Simulation summary

We ran HSE06 hybrid DFT on Cs6P2Se5S [Cm] and found that its E_mix (ref. Cs3PS3 and Cs3PSe3, both R3m) is 0.402 meV atom⁻¹.